r2SCAN+rVV10 gives C16H20O2 (space group P-1) an n-type DOS effective mass of 9.0 m0, an effective density of states for electrons at room temperature of 6.8e+20 cm⁻³, an energy of the next conduction band above the lowest one of 0.43 eV, an effective hole mass of 4.5 m0, a density-of-states mass md* for holes of 4.7 m0 and an effective density of states in the valence band at room temperature of 2.6e+20 cm⁻³.